{"compound": "YLu3Co4C4", "space_group": "I-42m", "method": "r2SCAN", "magnetic moment per atom [Bohr magnetons per atom]": 0.36}
{"compound": "VOF2", "space_group": "Cc", "method": "r²SCAN+U", "magnetic moment per atom [Bohr magnetons per atom]": 0.00}
{"compound": "Fe2GaC", "space_group": "P-6m2", "system": "-2% biaxial strain in the (10-10) plane", "method": "PBEsol", "magnetic moment per atom [Bohr magnetons per atom]": 0.00}
{"compound": "BaCrTe3", "space_group": "Pbcm", "method": "r²SCAN+rVV10", "magnetic moment per atom [Bohr magnetons per atom]": 0.65}
{"compound": "NaScVCl6", "space_group": "P-31c", "method": "r²SCAN+U", "magnetic moment per atom [Bohr magnetons per atom]": 0.33}
{"compound": "CuMnAm2O6", "space_group": "P2_1/c", "method": "r²SCAN+U", "magnetic moment per atom [Bohr magnetons per atom]": 1.40}
{"compound": "CuReF6", "space_group": "Cc", "method": "r2SCAN", "magnetic moment per atom [Bohr magnetons per atom]": 0.25}
{"compound": "Y2CoWO6", "space_group": "R-3", "method": "vdW-DF-cx", "magnetic moment per atom [Bohr magnetons per atom]": 0.19}